Simulation summary

[HSE06 + spin-orbit coupling] Ca4Te2SeS in P2/m, monoclinic: undoped Seebeck coefficient with scattering by density of states (900 K) = 216 μV/K
[HSE06 + spin-orbit coupling] RhSbS in P213, cubic: undoped Seebeck coefficient with scattering by density of states (900 K) = 698 μV/K
[r²SCAN + spin-orbit coupling] BaAu2SiSe3S in P1, triclinic (remark: The undoped crystal's own electrons and holes change the coefficient by 10 μV/K or more up to 10¹⁸ per cm³ at 900 K, and the second set's often at heavier doping and lower temperature too. Those values hang on the gap, and on giving electrons and holes the same relaxation time. r2SCAN usually makes a gap too narrow. HSE06 gives these bands a gap of 1.41 eV): undoped Seebeck coefficient with scattering by density of states (600 K) = -549 μV/K, undoped Seebeck coefficient with scattering by density of states (900 K) = -370 μV/K